First-principles data

- Ca3HgO4 [Pmmn]: a learned potential, harmonic, on a structure that the potential relaxed and DFT didn't upper-to-lower edge frequency ratio of the lowest phonon band gap (machine-learning potential, 1 if no gap) 1, ZPE (MLIP) 51.9 meV per atom, vibrational entropy at 298 K from a machine-learning potential 190.4 J/(mol K)
- Pt5Se4 [P21/c]: r2SCAN meta-GGA S_vib(50 K) 33.3 J/(mol K), S_vib(100 K) 107.1 J/(mol K), S_vib(200 K) 229.5 J/(mol K), S_vib(298 K) 311.4 J/(mol K), S_vib(600 K) 464.4 J/(mol K), S_vib(1000 K) 577.8 J/(mol K); vs experiment: standard entropy = 327.3 J/(mol K) (298 K)
- Ba2MgIr2Ga [Ibam]: r2SCAN meta-GGA energy above hull (E_hull) 66 meV per atom, cohesive energy (E_coh) 4.19 eV/atom, total density of states (TDOS) at EF 0.35 per eV per atom, band value of the electronic specific heat coefficient 4.98 mJ/(mol K²), calculated density 8.25 g/cm³, DFT+SOC formation energy -0.348 eV/atom
- AuGaS2 [Cc]: r2SCAN meta-GGA S_vib(50 K) 23.6 J/(mol K), S_vib(100 K) 54.0 J/(mol K), S_vib(200 K) 101.6 J/(mol K), S_vib(298 K) 136.0 J/(mol K), S_vib(600 K) 202.4 J/(mol K), S_vib(1000 K) 252.4 J/(mol K)
- B2Fe3O6 [Pnnm, orthorhombic]: r²SCAN+U S_vib(50 K) 8 J/(mol K), S_vib(100 K) 40 J/(mol K), S_vib(200 K) 116 J/(mol K), S_vib(298 K) 182 J/(mol K), S_vib(600 K) 330 J/(mol K), S_vib(1000 K) 458 J/(mol K)
- Ni5Zn2Sn [I4/mmm]: r2SCAN meta-GGA energy above hull (E_hull) 22 meV per atom, cohesive energy (E_coh) 3.86 eV/atom, total density of states (TDOS) at EF 0.46 per eV per atom, band value of the electronic specific heat coefficient 8.72 mJ/(mol K²), calculated density 9.35 g/cm³, DFT+SOC formation energy -0.172 eV/atom
- barium gold silicide (Ba3Au2Si4) [C2/m, monoclinic]: r2SCAN meta-GGA energy above hull (E_hull) 43 meV per atom, cohesive energy (E_coh) 4.15 eV/atom, total density of states (TDOS) at EF 0.63 per eV per atom, band value of the electronic specific heat coefficient 13.41 mJ/(mol K²), calculated density 6.34 g/cm³, DFT+SOC formation energy -0.648 eV/atom
- intermetallic Mg4Au3Bi [R-3m, rhombohedral]: r2SCAN meta-GGA energy above hull (E_hull) 69 meV per atom, cohesive energy (E_coh) 2.88 eV/atom, total density of states (TDOS) at EF 0.26 per eV per atom, band value of the electronic specific heat coefficient 4.96 mJ/(mol K²), calculated density 9.26 g/cm³, DFT+SOC formation energy -0.452 eV/atom
- intermetallic NaAuGa3 [I4mm, tetragonal]: r2SCAN meta-GGA energy above hull (E_hull) 23 meV per atom, cohesive energy (E_coh) 2.85 eV/atom, total density of states (TDOS) at EF 0.37 per eV per atom, band value of the electronic specific heat coefficient 4.35 mJ/(mol K²), calculated density 7.22 g/cm³, DFT+SOC formation energy -0.256 eV/atom
- intermetallic TiNb2V [P4/mmm, tetragonal]: r2SCAN meta-GGA energy above hull (E_hull) 73 meV per atom, cohesive energy (E_coh) 5.51 eV/atom, total density of states (TDOS) at EF 1.20 per eV per atom, band value of the electronic specific heat coefficient 11.32 mJ/(mol K²), calculated density 6.99 g/cm³
- intermetallic V2Cr2Al5 [Immm, orthorhombic], +2% biaxial strain in the (001) plane: PBEsol+DMFT Sommerfeld coefficient 54.819 mJ/(mol K²)
- intermetallic Ti2Pd3In2 [R-3m, rhombohedral]: r2SCAN meta-GGA energy above hull (E_hull) 83 meV per atom, cohesive energy (E_coh) 4.27 eV/atom, total density of states (TDOS) at EF 0.48 per eV per atom, band value of the electronic specific heat coefficient 7.91 mJ/(mol K²), calculated density 8.49 g/cm³